Simulation summary

Task: estimate the r2SCAN result for Mg6O8Sn (Fm-3m, No. 225).
Answer: B/G 1.38, longitudinal wave velocity 8.08 km s⁻¹, shear-wave speed cs 4.91 km s⁻¹, Debye sound velocity vD 5.42 km s⁻¹, Debye temperature θD 740 K and lower limit of lattice thermal conductivity 2.1 W m⁻¹ K⁻¹

Q: What does r2SCAN give for Fe5Ta6W (Cmmm, No. 65) (remark: metallic, and in good metals electrons carry most of the heat)?
A: The B/G is 2.32, the longitudinal wave velocity is 4.71 km s⁻¹, the shear-wave speed cs is 2.46 km s⁻¹, the Debye sound velocity vD is 2.75 km s⁻¹, the Debye temperature θD is 334 K and the lower limit of lattice thermal conductivity is 0.89 W m⁻¹ K⁻¹.